First-principles data

molybdenum zinc nitride (Mo₂ZnN) [P6₃mc, #186] by r2SCAN meta-GGA -> magnetic moment per formula unit 0.00 μB
BaTm2NiO5 [Immm] by r2SCAN+U (remark: 4f moments left out) -> net magnetic moment 0.00 μB/formula unit
Pt-Pd-Co compound PtPdCo₄ [F4̄3m, #216] by r2SCAN meta-GGA (remark: another spin order may be lower) -> magnetic moment 8.54 μB per formula unit
VSnS₃Se [P3m1, #156] by DFT (PBEsol) (remark: another spin order may be lower) -> magnetic moment 1.07 μB per formula unit
Fe₂Sb₂O₇ [C2/m, #12] by PBEsol+SOC (remark: not the ground state) -> net moment 8.21 μB/formula unit
SnAsTe₃ [R3m, #160] by r2SCAN+D4 -> net magnetic moment per formula unit 0.00 μB
LaN (lanthanum nitride) [I4mm, #107] by r2SCAN meta-GGA -> total magnetic moment 0.00 μB per formula unit
cadmium manganese selenide (CdMnSe₂) [C2/m, #12] by optB88-vdW -> net magnetic moment per formula unit 0.00 μB
Bi2IrVTe6 [P3] by r2SCAN+rVV10 (remark: the magnetic order is undecided) -> magnetic moment 0.56 μB/formula unit
Cu2S [P43212] by r2SCAN+rVV10 -> net magnetic moment per formula unit 0.00 μB
BaFeSTe [Pmm2, #25] by DFT (PBE) (remark: another spin order may be lower) -> magnetic moment 2.86 μB/formula unit
chromium molybdenum oxide (CrMoO₄) [Cmmm, #65] by PBE+U -> magnetic moment per formula unit 4.00 μB
TlHBr2 [I4/mcm] by r2SCAN+rVV10 -> net moment 0.00 μB per formula unit
CrRuF8 [P-1] by r2SCAN+rVV10 -> net magnetic moment per formula unit 0.00 μB
potassium mercury tin selenide (K₂HgSnSe₄) [I4̄2m, #121] by r2SCAN+rVV10 -> magnetic moment 0.00 μB/formula unit
neodymium cobalt germanide (NdCo₂Ge₂) [I4/mmm, #139] by r2SCAN+rVV10 (remark: 4f moments left out) -> total spin moment 0.00 μB/formula unit
Cs₂ZnRu(CN)₆ [Fm3̄m, #225] by r2SCAN+rVV10 -> magnetic moment 0.00 μB per formula unit
Sn8Nb7O24(AsO4) [Cm] by r2SCANh -> magnetic moment 0.00 μB/formula unit
GeSi₈ [F4̄3m, #216] by HSE06 hybrid DFT -> magnetic moment 0.00 μB per formula unit
Tb2PdSi3 [Fmmm] by DFT (PBE) (remark: 4f moments left out) -> magnetic moment per formula unit 0.00 μB
Li₃(TeO₃)(OH) [P2₁/m, #11] by r2SCAN+rVV10 -> magnetic moment per formula unit 0.00 μB
lithium neodymium phosphide (Li₃NdP₂) [P3̄m1, #164] by HSE06 hybrid DFT (remark: 4f moments left out) -> total magnetic moment per formula unit 0.00 μB
Hf₂GeH₄ [I4/mcm, #140] by DFT (PBE) -> magnetic moment 0.00 μB per formula unit
Gd-Ni-Ga compound Gd₃Ni₆Ga₂ [Im3̄m, #229] by PBE+U -> magnetic moment 22.19 μB/formula unit